{"formula": "RbSbH2Cl8", "sg": "P-1", "xc": "r2SCAN+rVV10", "volume [Å³ per atom]": 26.7}
{"formula": "trigonal V₂AgCsCl₈", "sg": "#147", "xc": "r2SCAN+U+rVV10", "effective density of valence states at 300 K [per cm³]": 8.4e+20, "distance to the next valence band of its spin [eV]": 0.00, "distance to the valence top of the other spin [eV]": 0.69}
{"formula": "monoclinic Zn₄Pd₄La₃", "sg": "#12", "case": "point defect Pt(Pd) (next to 3 La and 6 Zn), 1 of 12 replaced", "xc": "OFR2", "remark": "doubtful: it includes the strain energy of another functional's geometry", "substitution energy [eV]": -0.53}
{"formula": "P6₃/mmc BN(0001) with a Pm3̄m CsPbF₃(110) overlayer", "xc": "r2SCAN+rVV10", "work of separation [J/m²]": 0.28, "shortest distance across [Å]": 2.82, "interface dipole [eV]": 0.15}
{"formula": "rhombohedral PdMg₂Si", "sg": "#160", "xc": "r²SCAN", "field gradient Vzz (Pd) [×10²¹ V/m²]": 9.56, "field gradient's asymmetry (Pd)": 0.00, "quadrupole coupling size (Pd) [MHz]": 152, "highest NQR line (Pd) [MHz]": 45.7, "field gradient Vzz (Si) [×10²¹ V/m²]": 3.20, "field gradient's asymmetry (Si)": 0.00}
{"formula": "amorphous Sn29Zn29In28Ge14 oxide", "xc": "r2SCAN+rVV10", "remark": "a learned potential made the glass; this method failed its lab check; its conductivities tend to be low", "Allen-Feldman thermal conductivity (600 K) [W/(m K)]": 0.834}
{"formula": "orthorhombic BeZnO₂", "sg": "#26", "xc": "HSE", "calculated least direct gap [eV]": 4.43}
{"formula": "tetragonal Au₂Zr", "sg": "#139", "xc": "r²SCAN", "mean field temperature [K]": 129, "magnon bandwidth [meV]": 311}
{"formula": "LiV2F10·2H2O", "sg": "P1", "xc": "r2SCAN+U+rVV10", "calculated least direct gap [eV]": 0.37}
{"formula": "Pd5Sn2", "sg": "Ibam", "xc": "r²SCAN", "interband ε2 (3 eV)": 9.1, "interband ε2 (5 eV)": 5.8}
{"formula": "Ba5CrN5", "sg": "C2/m", "xc": "r2SCAN+rVV10", "electrons outside the atoms per formula unit": 0.29}
{"formula": "cubic In₅CuS₈ (100)", "sg": "#216", "case": "a half layer of Cu termination above 2 S, from the bulk band edges", "xc": "HSE", "surface electron affinity [eV]": 5.06}
{"formula": "infinite-layer CuCaO₂", "xc": "HSE06, on the structure from r2SCAN+U, of the electrons alone, at long wavelengths", "birefringence": 0.440, "refractive index": 2.223}
{"formula": "Rh₂Si on BeTe(110)", "xc": "r2SCAN with HSE06 band edges", "remark": "this method failed a lab check: a barrier's change between two contacts on one III–V crystal; this method failed a lab check: a barrier's change between two nitrides or other such compounds on Si or Ge", "electron barrier [eV]": 1.92, "hole barrier [eV]": 0.489}
{"formula": "orthorhombic Ca₃GeS₄", "sg": "#25", "xc": "r²SCAN", "elastic constant (C11) [GPa]": 115, "elastic constant (C12) [GPa]": 22.2, "elastic constant (C13) [GPa]": 44.8, "elastic constant (C22) [GPa]": 133, "elastic constant (C23) [GPa]": 19.7, "elastic constant (C33) [GPa]": 104}
{"formula": "Ta2FePtSn2", "sg": "I-42d", "xc": "r2SCAN with spin–orbit coupling", "remark": "The undoped crystal's own electrons and holes change the coefficient by 10 μV/K or more up to 10¹⁹ per cm³ at 900 K, and the second set's often at heavier doping and lower temperature too. Those values hang on the gap, and on giving electrons and holes the same relaxation time. HSE06 gives these bands a gap of 1.33 eV", "undoped Seebeck coefficient (a, 600 K) [μV/K]": -288, "undoped Seebeck coefficient (a, 900 K) [μV/K]": -126, "undoped Seebeck coefficient (c, 600 K) [μV/K]": -807, "undoped Seebeck coefficient (c, 900 K) [μV/K]": -535}